r²SCAN run on Hf4TiN4 (I4/m) finished: convex hull distance ΔE_hull = 53 meV/atom, cohesive energy = 7.19 eV/atom, density of states at the Fermi energy = 0.40 per eV per atom, bare Sommerfeld coefficient = 8.55 mJ/(mol K²), crystallographic density Dx = 12.13 g/cm³, E_form (SOC) = -1.709 eV/atom
r²SCAN run on IrPd (Pmmn) finished: convex hull distance ΔE_hull = 81 meV/atom, cohesive energy = 5.53 eV/atom, density of states at the Fermi energy = 1.12 per eV per atom, bare Sommerfeld coefficient = 5.28 mJ/(mol K²), crystallographic density Dx = 17.1 g/cm³, E_form (SOC) = 0.066 eV/atom
r²SCAN run on VCrFe6 (Pm-3) finished: convex hull distance ΔE_hull = 101 meV/atom, cohesive energy = 4.49 eV/atom, density of states at the Fermi energy = 0.57 per eV per atom, bare Sommerfeld coefficient = 10.80 mJ/(mol K²), crystallographic density Dx = 7.44 g/cm³
r²SCAN run on Hf2NiIr3Si4 (P-4m2) finished: convex hull distance ΔE_hull = 81 meV/atom, cohesive energy = 6.61 eV/atom, density of states at the Fermi energy = 0.45 per eV per atom, bare Sommerfeld coefficient = 10.7 mJ/(mol K²), crystallographic density Dx = 12.18 g/cm³, E_form (SOC) = -0.870 eV/atom
r²SCAN run on LiLaSn2 (Cmcm) finished: convex hull distance ΔE_hull = 0.0 meV/atom, cohesive energy = 3.72 eV/atom, density of states at the Fermi energy = 0.26 per eV per atom, bare Sommerfeld coefficient = 2.40 mJ/(mol K²), crystallographic density Dx = 6.29 g/cm³, E_form (SOC) = -0.718 eV/atom
r²SCAN run on Ba2Ag5Al5 (Amm2) finished: convex hull distance ΔE_hull = 0.0 meV/atom, cohesive energy = 3.34 eV/atom, density of states at the Fermi energy = 0.35 per eV per atom, bare Sommerfeld coefficient = 9.7 mJ/(mol K²), crystallographic density Dx = 5.94 g/cm³
r²SCAN run on Ti4WBi2 (I4/mcm) finished: convex hull distance ΔE_hull = 73 meV/atom, cohesive energy = 4.61 eV/atom, density of states at the Fermi energy = 0.38 per eV per atom, bare Sommerfeld coefficient = 6.30 mJ/(mol K²), crystallographic density Dx = 8.93 g/cm³, E_form (SOC) = -0.121 eV/atom
r²SCAN run on CaNiGe (P4/nmm) finished: convex hull distance ΔE_hull = 22 meV/atom, cohesive energy = 4.10 eV/atom, density of states at the Fermi energy = 0.69 per eV per atom, bare Sommerfeld coefficient = 4.92 mJ/(mol K²), crystallographic density Dx = 4.98 g/cm³
r²SCAN run on NbMnFeAl (F-43m) finished: convex hull distance ΔE_hull = 41 meV/atom, cohesive energy = 4.68 eV/atom, density of states at the Fermi energy = 0.28 per eV per atom, bare Sommerfeld coefficient = 2.68 mJ/(mol K²), crystallographic density Dx = 6.60 g/cm³
r²SCAN run on Rb5Tl9 (P-62m) finished: convex hull distance ΔE_hull = 0.0 meV/atom, cohesive energy = 1.78 eV/atom, density of states at the Fermi energy = 0.44 per eV per atom, bare Sommerfeld coefficient = 14.4 mJ/(mol K²), crystallographic density Dx = 6.73 g/cm³, E_form (SOC) = -0.209 eV/atom
r²SCAN run on Sc3Ge5 (Fdd2) finished: convex hull distance ΔE_hull = 61 meV/atom, cohesive energy = 4.54 eV/atom, density of states at the Fermi energy = 0.34 per eV per atom, bare Sommerfeld coefficient = 6.40 mJ/(mol K²), crystallographic density Dx = 5.53 g/cm³
r²SCAN run on La2Rh5C3 (P4/mbm) finished: convex hull distance ΔE_hull = 0.0 meV/atom, cohesive energy = 6.24 eV/atom, density of states at the Fermi energy = 0.59 per eV per atom, bare Sommerfeld coefficient = 13.9 mJ/(mol K²), crystallographic density Dx = 8.64 g/cm³
r²SCAN run on TmP (Fm-3m) finished: convex hull distance ΔE_hull = 0.0 meV/atom, density of states at the Fermi energy = 0.08 per eV per atom, bare Sommerfeld coefficient = 0.36 mJ/(mol K²), crystallographic density Dx = 7.66 g/cm³; vs observed: density = 7.669 g/cm³ (X-ray)
r²SCAN run on Zr3MnGa3Ge2 (P-62m) finished: convex hull distance ΔE_hull = 153 meV/atom, cohesive energy = 4.58 eV/atom, density of states at the Fermi energy = 0.34 per eV per atom, bare Sommerfeld coefficient = 7.29 mJ/(mol K²), crystallographic density Dx = 7.36 g/cm³
r²SCAN run on La4CoRu3Si4 (P-4m2) finished: convex hull distance ΔE_hull = 14 meV/atom, cohesive energy = 5.62 eV/atom, density of states at the Fermi energy = 0.64 per eV per atom, bare Sommerfeld coefficient = 18.0 mJ/(mol K²), crystallographic density Dx = 6.73 g/cm³
r²SCAN run on TmCo2Ge2 (I4/mmm) finished: convex hull distance ΔE_hull = 0.0 meV/atom, density of states at the Fermi energy = 0.34 per eV per atom, bare Sommerfeld coefficient = 4.05 mJ/(mol K²), crystallographic density Dx = 9.38 g/cm³, net moment of the non-4f electrons = 0.00 μB per formula unit